DFT results

Task: estimate the r²SCAN+U result for MgMnO2 (space group R-3m).
Answer: rms vibrational amplitude of magnesium along a single axis at T = 0 K 0.049 Å, rms vibrational amplitude of manganese along a single axis at T = 0 K 0.042 Å and rms vibrational amplitude of oxygen along a single axis at T = 0 K 0.054 Å

Q: What does r²SCAN+rVV10 give for YTlSe2 (space group R-3m)?
A: The rms vibrational amplitude of thallium along a single axis at T = 0 K is 0.045 Å, the rms vibrational amplitude of yttrium along a single axis at T = 0 K is 0.041 Å and the rms vibrational amplitude of selenium along a single axis at T = 0 K is 0.044 Å.

Q: What does r2SCAN meta-GGA give for Y2WO6 (yttrium oxytungstate) (space group P4_2/mnm)?
A: The rms vibrational amplitude of yttrium along a single axis at T = 0 K is 0.038 Å, the rms vibrational amplitude of tungsten along a single axis at T = 0 K is 0.027 Å and the rms vibrational amplitude of oxygen along a single axis at T = 0 K is 0.057 Å.

Q: What does r²SCAN+U give for MoWGaO6 (space group Pc)?
A: The rms vibrational amplitude of gallium along a single axis at T = 0 K is 0.036 Å, the rms vibrational amplitude of tungsten along a single axis at T = 0 K is 0.026 Å, the rms vibrational amplitude of molybdenum along a single axis at T = 0 K is 0.031 Å and the rms vibrational amplitude of oxygen along a single axis at T = 0 K is 0.052 Å.

Task: estimate the r2SCAN meta-GGA result for Ti4GeSi7 (space group P-1).
Answer: rms vibrational amplitude of titanium along a single axis at T = 0 K 0.038 Å, rms vibrational amplitude of germanium along a single axis at T = 0 K 0.038 Å and rms vibrational amplitude of silicon along a single axis at T = 0 K 0.047 Å

Task: estimate the r2SCAN meta-GGA result for CuSrP (space group P6_3/mmc).
Answer: rms vibrational amplitude of strontium along a single axis at T = 0 K 0.042 Å, rms vibrational amplitude of copper along a single axis at T = 0 K 0.046 Å and rms vibrational amplitude of phosphorus along a single axis at T = 0 K 0.050 Å

Q: What does r²SCAN+U give for MnGdGe2O7 (space group Cmme)?
A: The rms vibrational amplitude of gadolinium along a single axis at T = 0 K is 0.030 Å, the rms vibrational amplitude of manganese along a single axis at T = 0 K is 0.040 Å, the rms vibrational amplitude of germanium along a single axis at T = 0 K is 0.035 Å and the rms vibrational amplitude of oxygen along a single axis at T = 0 K is 0.054 Å.

Q: What does r²SCAN+U give for HfMn3Ba4O12 (space group R-3m)?
A: The rms vibrational amplitude of barium along a single axis at T = 0 K is 0.036 Å, the rms vibrational amplitude of manganese along a single axis at T = 0 K is 0.034 Å, the rms vibrational amplitude of hafnium along a single axis at T = 0 K is 0.027 Å and the rms vibrational amplitude of oxygen along a single axis at T = 0 K is 0.056 Å.

Q: What does r2SCAN meta-GGA give for Pd2NiTe2 (space group Ibam)?
A: The rms vibrational amplitude of nickel along a single axis at T = 0 K is 0.045 Å, the rms vibrational amplitude of palladium along a single axis at T = 0 K is 0.044 Å and the rms vibrational amplitude of tellurium along a single axis at T = 0 K is 0.037 Å.

Q: What does r2SCAN meta-GGA give for RhKF6 (space group R-3)?
A: The rms vibrational amplitude of potassium along a single axis at T = 0 K is 0.070 Å, the rms vibrational amplitude of rhodium along a single axis at T = 0 K is 0.042 Å and the rms vibrational amplitude of fluorine along a single axis at T = 0 K is 0.075 Å.

Q: What does r2SCAN meta-GGA give for ZnLaF5 (space group C2/c)?
A: The rms vibrational amplitude of lanthanum along a single axis at T = 0 K is 0.035 Å, the rms vibrational amplitude of zinc along a single axis at T = 0 K is 0.042 Å and the rms vibrational amplitude of fluorine along a single axis at T = 0 K is 0.075 Å.

Q: What does r2SCAN meta-GGA give for Nb4Sr5O15 (space group P-3c1)?
A: The rms vibrational amplitude of strontium along a single axis at T = 0 K is 0.042 Å, the rms vibrational amplitude of niobium along a single axis at T = 0 K is 0.032 Å and the rms vibrational amplitude of oxygen along a single axis at T = 0 K is 0.060 Å.

Q: What does r2SCAN meta-GGA give for Er4Ir7Ge6 (space group Im-3m)?
A: The rms vibrational amplitude of erbium along a single axis at T = 0 K is 0.033 Å, the rms vibrational amplitude of iridium along a single axis at T = 0 K is 0.028 Å and the rms vibrational amplitude of germanium along a single axis at T = 0 K is 0.036 Å.

Task: estimate the r2SCAN meta-GGA result for Dy2SnS5 (space group Pbam).
Answer: rms vibrational amplitude of dysprosium along a single axis at T = 0 K 0.034 Å, rms vibrational amplitude of tin along a single axis at T = 0 K 0.036 Å and rms vibrational amplitude of sulfur along a single axis at T = 0 K 0.049 Å

Task: estimate the r2SCAN meta-GGA result for Th6Mn23-type Co23Hf6.
Answer: rms vibrational amplitude of hafnium along a single axis at T = 0 K 0.031 Å and rms vibrational amplitude of cobalt along a single axis at T = 0 K 0.039 Å

Task: estimate the r2SCAN meta-GGA result for wurtzite-stannite copper zinc germanium sulfide (space group Pmn2_1).
Answer: rms vibrational amplitude of copper along a single axis at T = 0 K 0.052 Å, rms vibrational amplitude of zinc along a single axis at T = 0 K 0.048 Å, rms vibrational amplitude of germanium along a single axis at T = 0 K 0.040 Å and rms vibrational amplitude of sulfur along a single axis at T = 0 K 0.049 Å